formula; symmetry; theory; result
La6InAl; P4/mmm; r2SCAN; "unscreened Drude ħω_p 3.60 eV; lowest plasmon excitation energy 9.82 eV; LSPR quality factor −ε′/ε″ (λ = 633 nm) 0.49; absorptance averaged over the solar spectrum in the opaque limit 34 %; daylight transmittance of a 10 nm film 19 %; hyperbolic spectral bandwidth Δ(ħω) 0.00 eV"
Zr3RhAu2Al3; P-62m; r2SCAN; "unscreened Drude ħω_p 2.79 eV; minimum unscreened plasma energy over polarizations 2.10 eV; lowest plasmon excitation energy 15.74 eV; absorptance averaged over the solar spectrum in the opaque limit 46 %; daylight transmittance of a 10 nm film 25 %; hyperbolic spectral bandwidth Δ(ħω) 0.00 eV"
GdRh4Cd; F-43m; r2SCAN; "unscreened Drude ħω_p 4.27 eV; lowest plasmon excitation energy 10.04 eV; LSPR quality factor −ε′/ε″ (λ = 633 nm) 0.45; absorptance averaged over the solar spectrum in the opaque limit 32 %; daylight transmittance of a 10 nm film 21 %; mean ε2 over 800–2500 nm (interband only, no Drude term) 63"
CaMnC; P4/nmm; r2SCAN+rVV10; "unscreened Drude ħω_p 2.28 eV; minimum unscreened plasma energy over polarizations 0.70 eV; lowest plasmon excitation energy 11.37 eV; LSPR quality factor −ε′/ε″ (λ = 633 nm) 0.37; absorptance averaged over the solar spectrum in the opaque limit 52 %; daylight transmittance of a 10 nm film 48 %"
Ti2FeNi; Fm-3m; r2SCAN; "unscreened Drude ħω_p 4.61 eV; lowest plasmon excitation energy 8.67 eV; absorptance averaged over the solar spectrum in the opaque limit 44 %; daylight transmittance of a 10 nm film 21 %; mean ε2 over 800–2500 nm (interband only, no Drude term) 23"
TiRh3Al2; P4/mmm; r2SCAN; "unscreened Drude ħω_p 3.74 eV; minimum unscreened plasma energy over polarizations 2.58 eV; lowest plasmon excitation energy 17.84 eV; absorptance averaged over the solar spectrum in the opaque limit 50 %; daylight transmittance of a 10 nm film 34 %; hyperbolic spectral bandwidth Δ(ħω) 0.00 eV"
Au2PdAl; Cmcm; r2SCAN; "unscreened Drude ħω_p 6.06 eV; minimum unscreened plasma energy over polarizations 5.82 eV; LSPR quality factor −ε′/ε″ (λ = 633 nm) 0.59; absorptance averaged over the solar spectrum in the opaque limit 32 %; daylight transmittance of a 10 nm film 29 %; hyperbolic spectral bandwidth Δ(ħω) 0.00 eV"
Mg3RuAg2In3; P-62m; r2SCAN; "unscreened Drude ħω_p 4.40 eV; minimum unscreened plasma energy over polarizations 3.65 eV; lowest plasmon excitation energy 11.33 eV; LSPR quality factor −ε′/ε″ (λ = 633 nm) 0.12; absorptance averaged over the solar spectrum in the opaque limit 35 %; daylight transmittance of a 10 nm film 20 %"
La2Pt4AsP3; P-4m2; r2SCAN; "unscreened Drude ħω_p 3.99 eV; minimum unscreened plasma energy over polarizations 2.83 eV; lowest plasmon excitation energy 15.36 eV; absorptance averaged over the solar spectrum in the opaque limit 48 %; daylight transmittance of a 10 nm film 32 %; hyperbolic spectral bandwidth Δ(ħω) 0.00 eV"
LaAu3Al2; Cmmm; r2SCAN; "unscreened Drude ħω_p 5.61 eV; minimum unscreened plasma energy over polarizations 5.12 eV; lowest plasmon excitation energy 12.30 eV; LSPR quality factor −ε′/ε″ (λ = 633 nm) 0.07; absorptance averaged over the solar spectrum in the opaque limit 38 %; daylight transmittance of a 10 nm film 26 %"
ScCu5Zn7; Imm2; r2SCAN; "unscreened Drude ħω_p 4.55 eV; minimum unscreened plasma energy over polarizations 4.48 eV; lowest plasmon excitation energy 13.00 eV; LSPR quality factor −ε′/ε″ (λ = 633 nm) 1.2; absorptance averaged over the solar spectrum in the opaque limit 27 %; daylight transmittance of a 10 nm film 33 %"
Hf6SnSb2; P-62m; r2SCAN; "unscreened Drude ħω_p 1.62 eV; lowest plasmon excitation energy 17.53 eV; LSPR quality factor −ε′/ε″ (λ = 633 nm) 0.19; absorptance averaged over the solar spectrum in the opaque limit 44 %; daylight transmittance of a 10 nm film 22 %; hyperbolic spectral bandwidth Δ(ħω) 0.00 eV"
Pt3In; P6_3/mmc; r2SCAN; "unscreened Drude ħω_p 3.95 eV; minimum unscreened plasma energy over polarizations 3.35 eV; lowest plasmon excitation energy 21.94 eV; LSPR quality factor −ε′/ε″ (λ = 633 nm) 0.03; absorptance averaged over the solar spectrum in the opaque limit 35 %; daylight transmittance of a 10 nm film 17 %"
Ca2Au5Al2; P4/mmm; r2SCAN; "unscreened Drude ħω_p 5.89 eV; minimum unscreened plasma energy over polarizations 4.71 eV; lowest plasmon excitation energy 11.40 eV; LSPR quality factor −ε′/ε″ (λ = 633 nm) 0.82; absorptance averaged over the solar spectrum in the opaque limit 27 %; daylight transmittance of a 10 nm film 29 %"
Hf3Rh2CuAl3; P-62m; r2SCAN; "unscreened Drude ħω_p 3.46 eV; minimum unscreened plasma energy over polarizations 1.71 eV; lowest plasmon excitation energy 16.99 eV; absorptance averaged over the solar spectrum in the opaque limit 41 %; daylight transmittance of a 10 nm film 19 %; hyperbolic spectral bandwidth Δ(ħω) 0.39 eV"
Li2Mg2NiIrSn2; P-4m2; r2SCAN; "unscreened Drude ħω_p 5.57 eV; minimum unscreened plasma energy over polarizations 5.01 eV; lowest plasmon excitation energy 15.92 eV; LSPR quality factor −ε′/ε″ (λ = 633 nm) 0.18; absorptance averaged over the solar spectrum in the opaque limit 39 %; daylight transmittance of a 10 nm film 47 %"